{"compound": "BiAgSrTe₃", "space_group": "P2₁/m, No. 11", "method": "r2SCAN+rVV10", "energy above hull [meV/atom]": 30, "cohesive energy [eV/atom]": 3.31, "density [g/cm³]": 6.74, "formation energy with spin-orbit coupling [eV/atom]": -0.737}
{"compound": "FrLi2At3", "space_group": "Cmcm", "method": "r2SCAN+rVV10", "energy above hull [meV/atom]": 0.0, "density [g/cm³]": 5.83, "formation energy with spin-orbit coupling [eV/atom]": -1.172}
{"compound": "NiFe2Br6Cl2", "space_group": "P-3", "method": "r2SCAN+U+rVV10", "energy above hull [meV/atom]": 98, "density [g/cm³]": 3.68}
{"compound": "PdCd₂Cl₆", "space_group": "C2/c, No. 15", "method": "r2SCAN+rVV10", "energy above hull [meV/atom]": 77, "cohesive energy [eV/atom]": 2.78, "density [g/cm³]": 3.90}
{"compound": "nchwaningite (Mn₂SiO₃(OH)₂·H₂O)", "experimental value": "density = 3.202 g/cm³ (nchwaningite, calculated from X-ray cell)", "method": "r2SCAN+U+rVV10", "energy above hull [meV/atom]": 0.0, "density [g/cm³]": 3.27}
{"compound": "SrGeVO5", "space_group": "C2/c", "method": "r2SCAN+U", "energy above hull [meV/atom]": 1, "density [g/cm³]": 4.84}
{"compound": "K2NbBr4F2", "space_group": "C2/m", "method": "r2SCAN+rVV10", "energy above hull [meV/atom]": 0.0, "cohesive energy [eV/atom]": 3.93, "density [g/cm³]": 3.65}
{"compound": "Rb₂TeI₂Br₄", "space_group": "I4/mmm, No. 139", "method": "r2SCAN+rVV10", "energy above hull [meV/atom]": 11, "cohesive energy [eV/atom]": 2.52, "density [g/cm³]": 4.32, "formation energy with spin-orbit coupling [eV/atom]": -1.066}
{"compound": "Mg4GeSi", "space_group": "R-3m", "method": "r2SCAN", "energy above hull [meV/atom]": 0.0, "cohesive energy [eV/atom]": 2.84, "density [g/cm³]": 2.57}
{"compound": "C₁₄H₁₆MnN₂O₆", "space_group": "P2₁/c, No. 14", "method": "r2SCAN+rVV10", "energy above hull [meV/atom]": 150, "cohesive energy [eV/atom]": 4.94, "density [g/cm³]": 1.69}
{"compound": "Zr₂MgF₁₀", "space_group": "C2/c, No. 15", "method": "r2SCAN", "energy above hull [meV/atom]": 43, "cohesive energy [eV/atom]": 5.64, "density [g/cm³]": 3.82}
{"compound": "C₃₂H₂₀B₂F₂₀P₂", "space_group": "P1̄, No. 2", "method": "r2SCAN+rVV10", "energy above hull [meV/atom]": 445, "cohesive energy [eV/atom]": 4.92, "density [g/cm³]": 1.85}
{"compound": "ZnMg₂Tl₃F₉", "space_group": "P3̄m1, No. 164", "method": "r2SCAN", "energy above hull [meV/atom]": 1, "cohesive energy [eV/atom]": 4.10, "density [g/cm³]": 7.25, "formation energy with spin-orbit coupling [eV/atom]": -2.789}
{"compound": "C₁₀H₁₀F₄N₃NbO", "space_group": "Cc, No. 9", "method": "r2SCAN+rVV10", "energy above hull [meV/atom]": 167, "cohesive energy [eV/atom]": 5.15, "density [g/cm³]": 2.10}
{"compound": "UAg₃I₂Cl₆", "space_group": "C2/m, No. 12", "method": "r2SCAN+U", "energy above hull [meV/atom]": 33, "density [g/cm³]": 4.67}
{"compound": "Au₅K₇O₂", "space_group": "Immm, No. 71", "method": "r2SCAN", "energy above hull [meV/atom]": 21, "cohesive energy [eV/atom]": 2.74, "density [g/cm³]": 5.56, "formation energy with spin-orbit coupling [eV/atom]": -0.657}
{"compound": "CuCr2O6", "space_group": "P-1", "method": "r2SCAN+U", "energy above hull [meV/atom]": 88, "density [g/cm³]": 3.97}
{"compound": "CoBa₂O₄", "space_group": "Pnma, No. 62", "method": "r2SCAN+U", "energy above hull [meV/atom]": 0.0, "density [g/cm³]": 5.61}
{"compound": "Na3Cu2SbO6", "space_group": "C2/m", "method": "r2SCAN", "energy above hull [meV/atom]": 13, "cohesive energy [eV/atom]": 4.01, "density [g/cm³]": 5.09, "formation energy with spin-orbit coupling [eV/atom]": -1.460}
{"compound": "KGaTi2O6", "space_group": "C2/c", "method": "r2SCAN", "energy above hull [meV/atom]": 56, "cohesive energy [eV/atom]": 5.82, "density [g/cm³]": 3.30}
{"compound": "RhMn₂O₆", "space_group": "P3̄1m, No. 162", "method": "r2SCAN+U+rVV10", "energy above hull [meV/atom]": 161, "density [g/cm³]": 5.31}
{"compound": "PuMnRbO₆", "space_group": "P312, No. 149", "method": "r2SCAN", "energy above hull [meV/atom]": 102, "cohesive energy [eV/atom]": 4.87, "density [g/cm³]": 5.39, "formation energy with spin-orbit coupling [eV/atom]": -2.247}
{"compound": "U₂CeNa₃N₆", "space_group": "C2/m, No. 12", "method": "r2SCAN", "energy above hull [meV/atom]": 4, "cohesive energy [eV/atom]": 5.13, "density [g/cm³]": 7.03, "formation energy with spin-orbit coupling [eV/atom]": -1.259}
{"compound": "Bi₂TmO₄Cl", "space_group": "P4/mmm, No. 123", "method": "r2SCAN", "remark": "4f levels left out", "energy above hull [meV/atom]": 0.0, "density [g/cm³]": 8.68, "formation energy with spin-orbit coupling [eV/atom]": -2.177}